DFT results

LMBJ gives C2H6IAs (Pbca, No. 61) (lattice fixed to that of C2H6ISb) a theoretical E_gap of 3.86 eV.
r2SCAN predicts that SrB2MnO6 (R-3) (spins up-up-down) has a magnetic moment of 0.10 μB/atom.
r2SCAN predicts that Ca3La3Si4 (Amm2, No. 38) has a maximum ρλ over the transport axes of 101 ×10⁻¹⁶ Ω m².
r2SCAN gives CoPd7 (Fm-3m, No. 225) an elastic tensor component C44 of 90.13 GPa, a maximum local spin moment of 2.384 Bohr magnetons, a ν (Hill average) of 0.338, a polycrystalline longitudinal sound velocity of 4.866 km s⁻¹, an isotropic aggregate VS of 2.407 km s⁻¹ and a θD^el of 328.9 K.
r²SCAN+rVV10 gives Cs2Zn3S4 (Ibam, No. 72) a distance to the convex hull of 0.0 meV/atom, an energy of cohesion of 3.29 eV per atom and a calculated density of 4.34 g/cm3. When it is measured, the density is 4.22 g/cm³ (Cs2Mn3S4 type, directly measured density).
r2SCAN predicts that TaMn3Pt12 (P4/mmm, No. 123) has a theoretical Eg^SOC of 0.00 eV.
r2SCAN predicts that a (100)-oriented surface of Y2PdAl8 (P4/mmm, No. 123) (top layer 5 Al, then Y2PdAl3) has a work function φ of 4.46 eV.
r2SCAN predicts that SrCuMn2O5 (Pnma, No. 62) has a maximum on-site magnetic moment of 3.13 Bohr magnetons, a magnetisation μ0M of 0.00 T and an E(lowest non-FM order) − E(FM) of -76 meV per magnetic atom.